monoclinic GaUBr5 (gallium uranium bromide) (C2/c, No. 15) / r²SCAN+U / sizes of spin moments (with spin-orbit coupling, U) 1.82 μB / net spin moment (with spin-orbit coupling) 1.88 μB per formula unit
tetragonal K4OBr2 (I4/mmm, No. 139) / hybrid DFT (HSE06) / calculated least direct gap 2.19 eV
tetragonal PrCoGe3 (praseodymium cobalt germanide) (I4mm, No. 107) / phonons alone in r²SCAN, at 300 K / mean free path of electrons at 300 K in r2SCAN 7.9 nm
triclinic C20H22AuF6N2O6Sb (P-1, No. 2) / r²SCAN+rVV10 / distance to the next valence band 0.08 eV
trigonal Sn3As2Se6 (P-3, No. 147) / r²SCAN+rVV10 / states at Fermi level with spin-orbit coupling 0.018 per eV per atom
schafarzikite-type NiSb2O4 / r²SCAN+U / net moment 0.00 μB per atom
orthorhombic intermetallic Mg5Au2In2 (Cmce, No. 64) / DFT (r2SCAN) / mean Bader basin volume (Mg) 7.3 Å³ / mean Bader basin volume (Au) 37.8 Å³ / mean Bader basin volume (In) 42.8 Å³
rhombohedral YAlO3 (yttrium aluminum oxide) (R32, No. 155) / mBJ / mean electron mass 0.98 electron masses
orthorhombic RbSF5 (Pnma, No. 62) / DFT (r2SCAN) / mean on site force constant (Rb) 32 N/m / mean on site force constant (S) 512 N/m / mean on site force constant (F) 134 N/m
tetragonal intermetallic CaLa3Ga4 (P4/mmm, No. 123) / DFT (r2SCAN) / unscreened plasma energy of free electrons 3.62 eV / least unscreened plasma energy over polarisations 3.54 eV / lowest plasmon 11.21 eV / plasmonic quality −ε1/ε2 at 633 nm 0.14 / sunlight absorbed by an opaque piece 38 % / daylight through a 10 nm film 17 %
Rb2KVF6 (P-1) / r²SCAN+U / nearest neighbours (V–F) 1.94 Å / nearest neighbours (K–F) 2.53 Å / nearest neighbours (Rb–F) 2.87 Å
Ni4B3 on Si(001) / DFT (r2SCAN) / interface energy 0.61 J/m²
monoclinic Ca3Fe3(AsO4)4 (P21/c, No. 14) / r²SCAN+U shifted to the HSE06 gap / onset of direct absorption at 1 per μm 3.99 eV / calculated onset above band gap 0.93 eV / onset of direct absorption at 10 per μm 5.75 eV / direct absorption at 589 nm 0.00 per μm / efficiency of an ideal solar cell 0.5 μm thick by direct absorption 0.2 %
orthorhombic Ba2Pd4Si3 (barium palladium silicide) (Cmce, No. 64) / DFT (r2SCAN) / unscreened plasma energy of free electrons 3.00 eV / least unscreened plasma energy over polarisations 1.91 eV / lowest plasmon 12.73 eV / plasmonic quality −ε1/ε2 at 633 nm 0.06 / sunlight absorbed by an opaque piece 46 % / daylight through a 10 nm film 30 %
InI2 (Pnna) / r²SCAN+rVV10 / elastic constant (C44) 5.1 GPa / elastic constant (C55) 4.0 GPa / elastic constant (C66) 7.4 GPa
rhombohedral CsIrF6 (cesium iridium fluoride) (R-3m, No. 166) / DFT-PBEsol (remark: doubtful: the average over energy may be far from the value at the Fermi level itself, and can even change the other way) / density of states within about 0.2 eV of the Fermi level 0.969 states/eV per atom
SiO2 (100) [P43212]/NaI (100) [Fm-3m] stack, coincidence cell 3 / r²SCAN+rVV10 / work of separation 0.0982 J/m² / shortest distance across 2.09 Å / interface dipole 0.641 eV
tetragonal intermetallic Y4Ni2Pd (I-42d, No. 122) / DFT (r2SCAN) / field gradient Vzz (Y) -2.37 ×10²¹ V/m² / field gradient's asymmetry (Y) 0.76 / field gradient Vzz (Ni) -7.20 ×10²¹ V/m² / field gradient's asymmetry (Ni) 0.53 / quadrupole coupling size (Ni) 28.2 MHz / highest NQR line (Ni) 14.8 MHz
orthorhombic GaBr2 (gallium bromide) (Pnna, No. 52) / r²SCAN+rVV10 (remark: without LO-TO splitting) / top optical phonon 283 cm⁻¹
hexagonal Zr10Al3Sb3 (zirconium aluminum antimonide) (P-62m, No. 189) / DFT (r2SCAN) / elastic constant (C11) 210 GPa / elastic constant (C12) 97.3 GPa / elastic constant (C13) 49.0 GPa / elastic constant (C33) 211 GPa / elastic constant (C44) 61.1 GPa
triclinic AgSb2F12 (P-1, No. 2) / r²SCAN+rVV10 / energy of formation -2.26 eV per atom
triclinic intermetallic Ni4Al11 (P-1, No. 2) / DFT (r2SCAN) / width of hyperbolic range 0.00 eV / mean interband ε2 from 800 to 2500 nm 64
hexagonal Ta6CoAs2 (tantalum cobalt arsenide) (P-62m, No. 189) / DFT (r2SCAN) / electrons per atom (filled shells, Ta 5d) 4.1 / band centre from the Fermi level (filled shells, Ta 5d) -2.90 eV / electrons per atom (filled shells, Co 3d) 7.8 / band centre from the Fermi level (filled shells, Co 3d) -2.80 eV / electrons per atom (filled shells, As 4s) 1.4 / band centre from the Fermi level (filled shells, As 4s) -13.17 eV
orthorhombic Sc2SeS2 (Immm, No. 71) / DFT (r2SCAN) / lattice thermal conductivity in its best direction at 300 K by the Boltzmann equation in r2SCAN 12.50 W/(m K) / mean lattice thermal conductivity with one isotope of each element at 300 K by the Boltzmann equation in r2SCAN 9.98 W/(m K) / share of the heat-carrying phonons' scattering that is by four-phonon collisions at 300 K by the Boltzmann equation in r2SCAN 13.8 % / free path beyond which half of the heat is carried at 300 K by the Boltzmann equation in r2SCAN 35.7 nm / lattice thermal conductivity along a at 300 K by the Boltzmann equation in r2SCAN 12.50 W/(m K) / lattice thermal conductivity along b at 300 K by the Boltzmann equation in r2SCAN 9.71 W/(m K)